Computed values

Al4 As1 Bi3 in #215, temperature: 900, bands: hse06, carriers: electrons, doping: 19 by r²SCAN's bands fitted to HSE06's (without spin-orbit coupling) → HSE06 band gap of the band structure used 0.63 eV